Computed values

Compound	Symmetry	Theory	Result
CuAl	Pmma	DFT (r2SCAN)	ε″ (interband, 3 eV) 16; ε″ (interband, 5 eV) 5.6
Ti2Mo2C3	C2/m	DFT (r2SCAN)	ε″ (interband, 3 eV) 14; ε″ (interband, 5 eV) 11
Hf2Pd9Sn	P4/mmm	DFT (r2SCAN)	ε″ (interband, 3 eV) 18; ε″ (interband, 5 eV) 8.0
La2Rh3PdGa4	P-4m2	DFT (r2SCAN)	ε″ (interband, 3 eV) 11; ε″ (interband, 5 eV) 6.0
TiVGe	I4/mmm	DFT (r2SCAN)	ε″ (interband, 3 eV) 14; ε″ (interband, 5 eV) 10
Sc4HfCo5	P4/mmm	DFT (r2SCAN)	ε″ (interband, 3 eV) 18; ε″ (interband, 5 eV) 11
Th2RuIr3Si4	P-4m2	DFT (r2SCAN)	ε″ (interband, 0.5 eV) 31; ε″ (interband, 0.75 eV) 26; ε″ (interband, 1 eV) 28; ε″ (interband, 1.25 eV) 24; ε″ (interband, 1.5 eV) 17; ε″ (interband, 2 eV) 15
Zr5In2Ge2	Cmce	DFT (r2SCAN)	ε″ (interband, 3 eV) 15; ε″ (interband, 5 eV) 9.7
Cu4Zn3Al	I4/mmm	DFT (r2SCAN)	ε″ (interband, 0.5 eV) 27; ε″ (interband, 0.75 eV) 5.4; ε″ (interband, 1 eV) 2.3; ε″ (interband, 1.25 eV) 1.3; ε″ (interband, 1.5 eV) 0.98; ε″ (interband, 2 eV) 2.9
Mg2Pd2Si	C2/c	DFT (r2SCAN)	ε″ (interband, 3 eV) 10; ε″ (interband, 5 eV) 5.5
Mg2PtZn6	C2/m	DFT (r2SCAN)	ε″ (interband, 0.5 eV) 94; ε″ (interband, 0.75 eV) 68; ε″ (interband, 1 eV) 54; ε″ (interband, 1.25 eV) 39; ε″ (interband, 1.5 eV) 30; ε″ (interband, 2 eV) 23
Y2NbRh5Zn2	P4/mbm	DFT (r2SCAN)	ε″ (interband, 3 eV) 15; ε″ (interband, 5 eV) 9.7